## SrCaGeS4 (P2_1/m), p-type transport
HSE06+SOC results
Seebeck coefficient at 300 K (doping 1e+18 per cm³): 533 μV/K
Seebeck coefficient at 300 K (doping 1e+19 per cm³): 338 μV/K
Seebeck coefficient at 300 K (doping 1e+20 per cm³): 166 μV/K
Seebeck coefficient at 300 K (doping 1e+21 per cm³): 47 μV/K

## BaSc2S4 (Pnma), electrons
r2SCAN+SOC results
Seebeck coefficient at 300 K (doping 1e+18 per cm³): -450 μV/K
Seebeck coefficient at 300 K (doping 1e+19 per cm³): -256 μV/K
Seebeck coefficient at 300 K (doping 1e+20 per cm³): -95 μV/K
Seebeck coefficient at 300 K (doping 1e+21 per cm³): -21 μV/K

## AlF3 (Cmcm), electrons
r2SCAN+SOC results
Seebeck coefficient at 300 K (doping 1e+18 per cm³): -424 μV/K
Seebeck coefficient at 300 K (doping 1e+19 per cm³): -232 μV/K
Seebeck coefficient at 300 K (doping 1e+20 per cm³): -79 μV/K

## K3SbS4 (Cmc2_1), p-type transport
HSE06+SOC results
Seebeck coefficient at 300 K (doping 1e+18 per cm³): 609 μV/K
Seebeck coefficient at 300 K (doping 1e+19 per cm³): 413 μV/K
Seebeck coefficient at 300 K (doping 1e+20 per cm³): 233 μV/K
Seebeck coefficient at 300 K (doping 1e+21 per cm³): 96 μV/K

## Mg3NF3 (Pm-3m), mobile electrons
HSE06+SOC results
Seebeck coefficient at 300 K (doping 1e+18 per cm³): -377 μV/K
Seebeck coefficient at 300 K (doping 1e+19 per cm³): -189 μV/K
Seebeck coefficient at 300 K (doping 1e+20 per cm³): -56 μV/K

## Zn2MoO4(TeO3) (P21), electrons
r2SCAN+SOC results
Seebeck coefficient at 300 K (doping 1e+18 per cm³): -620 μV/K
Seebeck coefficient at 300 K (doping 1e+19 per cm³): -423 μV/K
Seebeck coefficient at 300 K (doping 1e+20 per cm³): -238 μV/K
Seebeck coefficient at 300 K (doping 1e+21 per cm³): -107 μV/K

## Cu2CdGeTeS3 (Cm), p-type transport
HSE06+SOC results
Seebeck coefficient at 300 K (doping 1e+18 per cm³): 501 μV/K
Seebeck coefficient at 300 K (doping 1e+19 per cm³): 311 μV/K
Seebeck coefficient at 300 K (doping 1e+20 per cm³): 166 μV/K
Seebeck coefficient at 300 K (doping 1e+21 per cm³): 60 μV/K

## Bi2OS2 (Cmc2_1), p-type transport
HSE06+SOC results
Seebeck coefficient at 300 K (doping 1e+18 per cm³): 490 μV/K
Seebeck coefficient at 300 K (doping 1e+19 per cm³): 295 μV/K
Seebeck coefficient at 300 K (doping 1e+20 per cm³): 121 μV/K
Seebeck coefficient at 300 K (doping 1e+21 per cm³): 37 μV/K

## 3R-ZrCl2 (R3m), holes
HSE06+SOC results
Seebeck coefficient at 300 K (doping 1e+18 per cm³): 570 μV/K
Seebeck coefficient at 300 K (doping 1e+19 per cm³): 373 μV/K
Seebeck coefficient at 300 K (doping 1e+20 per cm³): 184 μV/K
Seebeck coefficient at 300 K (doping 1e+21 per cm³): 39 μV/K

## K3Ag3As2 (R-3m), electrons
HSE06+SOC results
Seebeck coefficient at 300 K (doping 1e+18 per cm³): -387 μV/K
Seebeck coefficient at 300 K (doping 1e+19 per cm³): -199 μV/K
Seebeck coefficient at 300 K (doping 1e+20 per cm³): -79 μV/K
Seebeck coefficient at 300 K (doping 1e+21 per cm³): -37 μV/K

## ordered Cd0.5Zn0.5GeAs2 (I-4), p-type transport
HSE06+SOC results
Seebeck coefficient at 300 K (doping 1e+18 per cm³): 413 μV/K
Seebeck coefficient at 300 K (doping 1e+19 per cm³): 233 μV/K
Seebeck coefficient at 300 K (doping 1e+20 per cm³): 99 μV/K
Seebeck coefficient at 300 K (doping 1e+21 per cm³): 41 μV/K

## Sr2SiSe2S2 (P2_1/m), mobile electrons
r2SCAN+SOC results
Seebeck coefficient at 300 K (doping 1e+18 per cm³): -474 μV/K
Seebeck coefficient at 300 K (doping 1e+19 per cm³): -280 μV/K
Seebeck coefficient at 300 K (doping 1e+20 per cm³): -115 μV/K
Seebeck coefficient at 300 K (doping 1e+21 per cm³): -36 μV/K

## LiSbS2 (C2/c), mobile electrons
HSE06+SOC results
Seebeck coefficient at 300 K (doping 1e+18 per cm³): -534 μV/K
Seebeck coefficient at 300 K (doping 1e+19 per cm³): -338 μV/K
Seebeck coefficient at 300 K (doping 1e+20 per cm³): -157 μV/K
Seebeck coefficient at 300 K (doping 1e+21 per cm³): -39 μV/K

## Sn5O2(PO4)2 (P-1), holes
r2SCAN+SOC results
Seebeck coefficient at 300 K (doping 1e+18 per cm³): 592 μV/K
Seebeck coefficient at 300 K (doping 1e+19 per cm³): 395 μV/K
Seebeck coefficient at 300 K (doping 1e+20 per cm³): 208 μV/K
Seebeck coefficient at 300 K (doping 1e+21 per cm³): 65 μV/K

## ordered Hf0.5Zr0.5O2 (I4_1md), p-type transport
HSE06+SOC results
Seebeck coefficient at 300 K (doping 1e+18 per cm³): 576 μV/K
Seebeck coefficient at 300 K (doping 1e+19 per cm³): 378 μV/K
Seebeck coefficient at 300 K (doping 1e+20 per cm³): 190 μV/K
Seebeck coefficient at 300 K (doping 1e+21 per cm³): 56 μV/K

## SrHBr (P4/nmm), mobile electrons
r2SCAN+SOC results
Seebeck coefficient at 300 K (doping 1e+18 per cm³): -417 μV/K
Seebeck coefficient at 300 K (doping 1e+19 per cm³): -225 μV/K
Seebeck coefficient at 300 K (doping 1e+20 per cm³): -75 μV/K